Computed values

## strontium copper oxide (Sr2Cu2O5) in #123
r2SCAN meta-GGA results
site magnetic moment (max.): 0.22 Bohr magnetons
J_s: 0.07 T
Fermi-level spin polarization magnitude: 49 %
energy gain of the FM state over the most stable alternative spin configuration: 10.3 meV per magnetic atom

## CoSe (cobalt(II) selenide) in #216
r2SCAN meta-GGA results
site magnetic moment (max.): 2.24 Bohr magnetons
J_s: 0.00 T
energy gain of the FM state over the most stable alternative spin configuration: -198 meV per magnetic atom